Calculated properties

r2SCAN predicts that RbPb(CO3)Cl [P-6m2] has a unit cell volume of 143.5 Å³ and a number of formula units Z of 1. PBEsol predicts that BaHgSb2 [P4/nmm] has a unit cell volume of 243.1 Å³ and a number of formula units Z of 2. r2SCAN gives manganous iodide [P-3m1] a unit cell volume of 106.6 Å³ and a number of atoms in the cell of 3. vdW-DF2 predicts that WMoCo2 [Cmmm] has a unit cell volume of 111.2 Å³ and a number of formula units Z of 2.